When monoclinic Pb3V4O3F19 (Cc) is calculated with r2SCAN+U, the net spin moment (with spin-orbit coupling) is 1.00 μB per formula unit.